monoclinic Ni2Ti3Zr2 (C2/m, No. 12) was studied in r2SCAN meta-GGA, where its conventional cell volume (Z = 2) equals 238.0 Å³.

cubic BiSnBaNaO6 (F-43m, No. 216) was studied in AM05, where its conventional cell volume (Z = 4) equals 570.6 Å³.

A7 Sb was studied in SCAN, where its conventional cell volume (hexagonal axes) equals 180.3 Å³, its number of atoms in the cell equals 6 and its volume per atom equals 30.04 Å³.

BaFe2PAs (I4mm) was studied in PET-OMat-S (machine-learned potential), where its conventional cell volume equals 191.8 Å³ and its number of atoms in the cell equals 10.